DFT results

With DFT (PBEsol), we obtain for BiScTeO6 [P2_12_12_1] a total spin moment of 0.00 μB per formula unit.
Calculations on lutetium monosilicide [Cmcm] with DFT (PBE) yield a total spin moment of 0.00 μB per formula unit.
Calculations on MnHgTe2 [R-3m] with DFT-LDA (remark: another spin order may be lower) yield a total spin moment of 3.20 μB per formula unit.
Calculations on LaMnAg2 [P4/mmm] with DFT (PBEsol) (remark: another spin order may be lower) yield a total spin moment of 4.19 μB per formula unit.
Calculations on Bi2W4Se5S3Br3Cl3 [P3] with r2SCAN meta-GGA yield a total spin moment of 0.00 μB per formula unit.
With DFT (PBE), we obtain for LaRu3Pb2 [P6/mmm] (remark: another spin order may be lower) a total spin moment of 0.77 μB per formula unit.
With r2SCAN meta-GGA, we obtain for Pt2V8O15 [C2/c] a total spin moment of 14.0 μB per formula unit.
With DFT (PBEsol), we obtain for Fe3Sn [P6_3/mmc] a total spin moment of 6.54 μB per formula unit.
With r²SCAN+rVV10, we obtain for Cu3Ge5P6 [I-43m] a total spin moment of 0.00 μB per formula unit.
With r²SCAN+rVV10, we obtain for CdAu2GeTe2Se2 [C2] a total spin moment of 0.00 μB per formula unit.
Calculations on SrPtO3 [R-3] with r2SCAN meta-GGA yield a total spin moment of 0.00 μB per formula unit.
With r2SCAN meta-GGA, we obtain for CaAuAs [P-62m] a total spin moment of 0.00 μB per formula unit.
Calculations on Al2MnCu [P4/mmm] with DFT (PBEsol) (remark: other calculations of this phase find no net moment) yield a total spin moment of 2.04 μB per formula unit.
With r2SCAN meta-GGA, we obtain for barium metaniobate [Pbam] a total spin moment of 0.00 μB per formula unit.
With revPBE, we obtain for CaMnSi [P4/nmm] (remark: other calculations of this phase find no net moment) a total spin moment of 2.16 μB per formula unit.
With r2SCAN meta-GGA, we obtain for SrMnO3 [P63/mmc] (remark: other calculations of this phase find no net moment) a total spin moment of 3.0 μB per formula unit.
Calculations on BiAuS2 [R-3m] with r2SCAN meta-GGA yield a total spin moment of 0.00 μB per formula unit.
Calculations on NaFeSe2 [C2/c] with r2SCAN meta-GGA yield a total spin moment of 0.00 μB per formula unit.
Calculations on Fe2CoNi2 [Cm] with DFT (PBE) (remark: another spin order may be lower) yield a total spin moment of 8.1 μB per formula unit.
With r²SCAN+rVV10, we obtain for copper monotelluride [P4/nmm] a total spin moment of 0.00 μB per formula unit.
Calculations on Co3IrAl2Ga2 [Pmmm] with HSE06 hybrid DFT (remark: another spin order may be lower) yield a total spin moment of 2.92 μB per formula unit.
Calculations on Y4AgGe2Si3 [R-3m] with r2SCAN meta-GGA yield a total spin moment of 0.00 μB per formula unit.
With r2SCAN meta-GGA, we obtain for LiTlMg2Te3 [P3m1] a total spin moment of 0.00 μB per formula unit.
Calculations on Cd2Ti4N3 [R-3m] with r2SCAN meta-GGA yield a total spin moment of 0.00 μB per formula unit.